Compound & Space group & Functional & Result \\
\hline
Ca2MgTe3 & P-3m1 & DFT (PBEsol) & volume of the unit cell (Z = 1) 175.8 Å³; volume per atom 29.30 Å³ \\
orthorhombic TiNbGe₂ & Cmmm, #65 & LAK & unit cell volume 135.9 Å³; number of atoms in the cell 8 \\
Ta2MoIr & P4/mmm & r2SCAN+rVV10 & unit cell volume (4 atoms) 64.98 Å³ \\
monoclinic Ni₃Si₄ & C2/m, #12 & r2SCAN meta-GGA & volume of the unit cell (14 atoms) 174.7 Å³ \\